At the r²SCAN level, Cl2 Cs3 F6 Sb1 (C2/m) shows an energy above hull of 56 meV/atom, a cohesive energy of 3.60 eV/atom, a density of 3.29 g/cm³ and a formation energy with spin-orbit coupling of -2.557 eV/atom.

At the r²SCAN level, α-samarium(III) molybdate (remark: 4f levels left out) shows an energy above hull of 0.0 meV/atom and a density of 5.45 g/cm³. In the lab, Sm2Mo3O12 (phase not stated) shows a density of 5.36 g/cm³.

At the r²SCAN level, Eu5O4(SeO3)2Cl3 (C2/m) (remark: One compound that might be among its lowest competing phases, Eu2O2(SeO3) (structure by analogy, space group Aem2, with 32 atoms in its primitive cell), went uncalculated, so the energy above the hull may be too low) shows an energy above hull of 0.0 meV/atom.

According to r2SCAN+rVV10, C8H12O5 (P-1) has an energy above hull of 312 meV/atom, a cohesive energy of 4.51 eV/atom and a density of 1.49 g/cm³.

According to r2SCAN+U, Co1 Mn3 O8 (R-3m) has an energy above hull of 117 meV/atom and a density of 4.52 g/cm³.

At the r²SCAN level, Ba1 Sn1 Sr1 (Pnma) shows an energy above hull of 73 meV/atom, a cohesive energy of 3.08 eV/atom, a density of 4.62 g/cm³ and a formation energy with spin-orbit coupling of -0.720 eV/atom.

At the r2SCAN+rVV10 level, Cu2 S3 Zr1 (P21/m) shows an energy above hull of 85 meV/atom, a cohesive energy of 4.86 eV/atom and a density of 4.54 g/cm³.

According to r2SCAN+U+rVV10, Cl8 Cu2 Pu1 (P-1) has an energy above hull of 66 meV/atom, a density of 4.00 g/cm³ and a formation energy with spin-orbit coupling of -1.293 eV/atom.

According to r2SCAN+rVV10, C14H18Br2I2N2 (P-1) has an energy above hull of 171 meV/atom, a cohesive energy of 4.46 eV/atom, a density of 2.32 g/cm³ and a formation energy with spin-orbit coupling of -0.102 eV/atom.

At the r2SCAN+rVV10 level, Hf1 I6 Tl2 (R-3) shows an energy above hull of 17 meV/atom, a cohesive energy of 3.15 eV/atom, a density of 6.23 g/cm³ and a formation energy with spin-orbit coupling of -0.865 eV/atom.

According to r²SCAN, In2 Li2 S6 Si1 (Cc) has an energy above hull of 0.0 meV/atom, a cohesive energy of 3.80 eV/atom and a density of 3.13 g/cm³. As measured, it has a density of 3.203 g/cm³ (monoclinic, from X-ray cell).

At the r2SCAN+rVV10 level, C11H15N3O3 (P-1) shows an energy above hull of 161 meV/atom, a cohesive energy of 4.74 eV/atom and a density of 1.40 g/cm³.

According to r2SCAN+rVV10, TlPuBr6 (R-3) has an energy above hull of 86 meV/atom, a cohesive energy of 3.05 eV/atom, a density of 5.86 g/cm³ and a formation energy with spin-orbit coupling of -1.188 eV/atom.

At the r²SCAN level, CsC4O3N2H4I (P-1) shows an energy above hull of 79 meV/atom, a cohesive energy of 4.73 eV/atom, a density of 2.71 g/cm³ and a formation energy with spin-orbit coupling of -0.741 eV/atom.

According to r²SCAN, Tl4As2O7 (P-3m1) has an energy above hull of 16 meV/atom, a cohesive energy of 3.81 eV/atom, a density of 7.63 g/cm³ and a formation energy with spin-orbit coupling of -1.144 eV/atom.

At the r²SCAN level, AgAsOS (P21) shows an energy above hull of 46 meV/atom, a cohesive energy of 3.46 eV/atom and a density of 4.63 g/cm³.

At the r²SCAN level, As1 Au1 F6 (C2/c) shows an energy above hull of 52 meV/atom, a cohesive energy of 3.27 eV/atom, a density of 5.47 g/cm³ and a formation energy with spin-orbit coupling of -1.805 eV/atom.

According to r²SCAN, F6 Ga1 Rb3 (P-1) has an energy above hull of 8 meV/atom, a cohesive energy of 4.08 eV/atom and a density of 4.04 g/cm³.

According to r2SCAN+rVV10, K3 La2 Np1 S6 (C2/m) has an energy above hull of 1 meV/atom, a cohesive energy of 5.00 eV/atom and a density of 4.05 g/cm³.

According to r²SCAN, KRuInH6 (P312) has an energy above hull of 0.0 meV/atom, a cohesive energy of 2.80 eV/atom and a density of 3.72 g/cm³.

According to r2SCAN+U+rVV10, Cs3BaMn2Br9 (P-3m1) has an energy above hull of 58 meV/atom and a density of 4.23 g/cm³.

According to r²SCAN, Ba2 O6 Rh1 Sr1 (C2/m) has an energy above hull of 0.0 meV/atom, a cohesive energy of 5.02 eV/atom and a density of 5.99 g/cm³.

According to r2SCAN+rVV10, BaSrSnBr6 (P42nm) has an energy above hull of 98 meV/atom, a cohesive energy of 3.68 eV/atom, a density of 3.83 g/cm³ and a formation energy with spin-orbit coupling of -1.835 eV/atom.

According to r2SCAN+rVV10, C16H12F4N2O3S (P-1) has an energy above hull of 273 meV/atom, a cohesive energy of 5.05 eV/atom and a density of 1.71 g/cm³.